KCd4AsP2 in R-3m by r²SCAN+rVV10 -> magnitude of CQ(As) 28.4 MHz, highest As NQR frequency 14.2 MHz, electric field gradient Vzz at P 0.46 ×10²¹ V/m², asymmetry parameter η of the P EFG tensor 0.00
Ba3SrCa2Mo2O12 in P-4m2 by DFT (r2SCAN) -> magnitude of CQ(Ca) 0.188 MHz, highest Ca NQR frequency 0.038 MHz, electric field gradient Vzz at Mo 0.43 ×10²¹ V/m², asymmetry parameter η of the Mo EFG tensor 0.58, magnitude of CQ(Mo) 0.226 MHz, highest Mo NQR frequency 0.064 MHz
VOBr2 in Immm by r²SCAN+U+rVV10 -> magnitude of CQ(O) 0.463 MHz, highest O NQR frequency 0.139 MHz, electric field gradient Vzz at Br -22.9 ×10²¹ V/m², asymmetry parameter η of the Br EFG tensor 0.26, magnitude of CQ(Br) 171 MHz, highest Br NQR frequency 86.5 MHz
C10H13BrO4S in P-1 by r²SCAN+rVV10 -> magnitude of CQ(Br) 571 MHz, highest Br NQR frequency 286 MHz
Na2HgGeO4 in Pmn21 by DFT (r2SCAN) -> magnitude of CQ(Ge) 7.87 MHz, highest Ge NQR frequency 1.29 MHz
Au5Ga2Sb2 in P-1 by DFT (r2SCAN) -> magnitude of CQ(Sb) 112 MHz, highest Sb NQR frequency 31.8 MHz
ScAm2TaO7 in Imma by DFT (r2SCAN) -> magnitude of CQ(Ta) 2202 MHz, highest Ta NQR frequency 466 MHz
Rb2KTlCl6 in P21/c by r²SCAN+rVV10 -> magnitude of CQ(K) 0.709 MHz, highest K NQR frequency 0.362 MHz, electric field gradient Vzz at Tl 2.78 ×10²¹ V/m², asymmetry parameter η of the Tl EFG tensor 0.50
MnCl2·H2O in Pnma by r²SCAN+U+rVV10 -> magnitude of CQ(O) 9.91 MHz, highest O NQR frequency 2.80 MHz
Cs2LiAlBi2 in Ibam by r²SCAN+rVV10 -> magnitude of CQ(Li) 0.080 MHz, highest Li NQR frequency 0.041 MHz, electric field gradient Vzz at Al 0.36 ×10²¹ V/m², asymmetry parameter η of the Al EFG tensor 0.11, magnitude of CQ(Al) 1.27 MHz, highest Al NQR frequency 0.380 MHz
Sc2Ni2Sn in P4/mbm by DFT (r2SCAN) -> magnitude of CQ(Ni) 28.4 MHz, highest Ni NQR frequency 14.8 MHz, electric field gradient Vzz at Sn 13.6 ×10²¹ V/m², asymmetry parameter η of the Sn EFG tensor 0.00
Sc4Rh2PdIn in R-3m by DFT (r2SCAN) -> magnitude of CQ(In) 9.46 MHz, highest In NQR frequency 1.58 MHz
Mg2AlGe in P21/m by DFT (r2SCAN) -> magnitude of CQ(Ge) 12.7 MHz, highest Ge NQR frequency 2.10 MHz
C20H10Cl2N2 in C2/c by r²SCAN+rVV10 -> magnitude of CQ(Cl) 71.6 MHz, highest Cl NQR frequency 35.9 MHz
KThSb2Se6 in P21/c by r²SCAN+rVV10 -> magnitude of CQ(Th) 796 MHz, highest Th NQR frequency 223 MHz
C15H10BrNO2 in Cc by r²SCAN+rVV10 -> magnitude of CQ(Br) 639 MHz, highest Br NQR frequency 320 MHz
LiZnIn2Br5 in Cmc21 by r²SCAN+rVV10 -> magnitude of CQ(Zn) 7.42 MHz, highest Zn NQR frequency 2.18 MHz
BaNi4Sb2 in R-3m by DFT (r2SCAN) -> magnitude of CQ(Sb) 126 MHz, highest Sb NQR frequency 37.7 MHz
CoGeOSe in Pca21 by DFT (r2SCAN) -> magnitude of CQ(Ge) 54.8 MHz, highest Ge NQR frequency 8.78 MHz, electric field gradient Vzz at O -8.74 ×10²¹ V/m², asymmetry parameter η of the O EFG tensor 0.68, magnitude of CQ(O) 5.41 MHz, highest O NQR frequency 1.51 MHz
K2BaCaCl6 in P21/c by r²SCAN+rVV10 -> magnitude of CQ(Ba) 10.1 MHz, highest Ba NQR frequency 5.40 MHz, electric field gradient Vzz at Ca 0.49 ×10²¹ V/m², asymmetry parameter η of the Ca EFG tensor 0.84, magnitude of CQ(Ca) 0.486 MHz, highest Ca NQR frequency 0.096 MHz
LaCoIn in C2/m by DFT (r2SCAN) -> magnitude of CQ(Co) 58.2 MHz, highest Co NQR frequency 11.7 MHz, electric field gradient Vzz at In 9.80 ×10²¹ V/m², asymmetry parameter η of the In EFG tensor 0.65, magnitude of CQ(In) 183 MHz, highest In NQR frequency 29.4 MHz
BaZn2F6 in C2/m by DFT (r2SCAN) -> magnitude of CQ(Zn) 11.7 MHz, highest Zn NQR frequency 3.24 MHz
C19H18ClNO in P-1 by r²SCAN+rVV10 -> magnitude of CQ(N) 0.890 MHz, highest N NQR frequency 0.727 MHz, electric field gradient Vzz at Cl 2.47 ×10²¹ V/m², asymmetry parameter η of the Cl EFG tensor 0.72, magnitude of CQ(Cl) 4.87 MHz, highest Cl NQR frequency 2.64 MHz
Ba2CuF6 in C2/m by r²SCAN+U -> magnitude of CQ(Cu) 127 MHz, highest Cu NQR frequency 63.5 MHz